Calculated properties

When SmPd₃Al₉ intermetallic (#155) is calculated with PET-OMat, by thermodynamic integration, the melting temperature from a universal interatomic potential is 1030 K, the heat of fusion by a universal potential is 204 kJ/mol and the volume change on fusion calculated with a universal interatomic potential is -0.4 %.
When Sc2PdSb2 (R3m) is calculated with PET-MAD, by thermodynamic integration, the melting temperature from a universal interatomic potential is 1696 K, the heat of fusion by a universal potential is 144.5 kJ/mol and the volume change on fusion calculated with a universal interatomic potential is 1.5 %.
When the calcium copper phosphide CaCu₂P₂ (#139) is calculated with PET-MAD, by thermodynamic integration, the melting temperature from a universal interatomic potential is 1354 K, the heat of fusion by a universal potential is 105.5 kJ/mol and the volume change on fusion calculated with a universal interatomic potential is 14.0 %.
When Ti₂Co₃CuGa₂ intermetallic (#132) is calculated with PET-OMat, by thermodynamic integration, the melting temperature from a universal interatomic potential is 1296 K, the heat of fusion by a universal potential is 188.8 kJ/mol and the volume change on fusion calculated with a universal interatomic potential is 7.4 %.